First-principles data

At the TM level, BiAgTe2 (I-42d) shows a volume of the conventional unit cell of 595.6 Å³ and a number of atoms in the cell of 16.
According to HSE06, SnHf3 (Pm-3m) has a cell volume V (Z = 1) of 87.04 Å³ and a volume per atom of 21.76 Å³.
According to r2SCAN, Hf2SbO6 (P-1) has a unit cell volume (Z = 2) of 227.7 Å³ and a volume per atom of 12.65 Å³.
At the HSE06 level, FeInCu2Se4 (I-42m) shows a unit cell volume of 373.8 Å³ and a number of atoms in the cell of 16.
At the r2SCAN level, TaLuO4 (P-4m2) shows a cell volume V (6 atoms) of 66.98 Å³.
According to PBEsol, Al7Te10 (R32) has a unit cell volume (hexagonal axes, Z = 6) of 3215 Å³.
At the PBEsol level, KGeO2H (Cmcm) shows a conventional cell volume of 456.7 Å³ and a number of atoms in the cell of 20.
At the r2SCAN level, BaC (C2/m) shows a volume of the conventional unit cell of 277.6 Å³, a number of atoms in the cell of 8 and a volume per atom of 34.70 Å³.